Within r2SCAN meta-GGA, PbTl₂Fr₂ (#15) is found to have a volume of 48 Å³/atom.
the tetragonal TaAs(103)/cubic SiGe(110) interface was studied in r2SCAN+rVV10 (remark: this method failed a lab check: work of separation), where its ideal work of separation (W_sep) equals 1.59 J m⁻².